Computed values

1. a-Cu₅₇Zr₄₃: r2SCAN meta-GGA (remark: a learned potential made the glass) density 7.580 g/cm³, mean coordination 12.077, mean bond length 2.851 Å, formation energy -0.062 eV/atom
2. ordered Mg₀.₅Zn₀.₅S in Pmn2₁: r2SCAN meta-GGA density 3.03 g/cm³, energy above competing phases 27 meV/atom, cohesive energy 3.58 eV/atom
3. amorphous Si64Mg36 oxynitride with 34% N: r²SCAN+rVV10 (remark: a learned potential made the glass) density 2.774 g/cm³, Young's modulus 128.299 GPa, mean coordination of the cations 4.251, mean bond length 1.835 Å, formation energy -2.287 eV/atom
4. CuGeP₁₄ in P1̄: r2SCAN meta-GGA density 2.62 g/cm³, cohesive energy 3.48 eV/atom
5. Ni₃ScSi₂ in C2/m: r2SCAN meta-GGA density 5.90 g/cm³, energy above competing phases 7 meV/atom, cohesive energy 5.31 eV/atom, states at Fermi level 0.50 per eV per atom
6. InAlO in P21/c: r2SCAN meta-GGA density 5.15 g/cm³, energy above competing phases 80 meV/atom, cohesive energy 4.70 eV/atom, states at Fermi level 0.09 per eV per atom
7. GaZnRhMn in F4̄3m: r2SCAN meta-GGA (remark: elastically unstable) density 8.86 g/cm³
8. Pt₅Fe in Cmmm: r2SCAN meta-GGA density 19.16 g/cm³, energy above competing phases -6 meV/atom, cohesive energy 5.72 eV/atom, states at Fermi level 0.70 per eV per atom
9. Ga₄HgAs₄S in R3m: r2SCAN meta-GGA density 5.78 g/cm³, energy above competing phases 13 meV/atom, cohesive energy 3.05 eV/atom
10. V₂S₃ in P1̄: r2SCAN meta-GGA density 3.82 g/cm³; vs observed: V2S3 (phase not stated): density 4.7 g/cm³ (288 to 298 K)
11. Al3SbO6 in P21/m: r²SCAN+rVV10 density 4.54 g/cm³, energy above competing phases 77 meV/atom, cohesive energy 5.93 eV/atom
12. W2GeC in P63/mmc: r2SCAN meta-GGA density 14.11 g/cm³, mean distance to the nearest neighbour 2.272 Å, lattice constant a 3.174 Å, lattice constant c 12.20 Å, mean distance from the W site to its 3 nearest neighbours 2.138 Å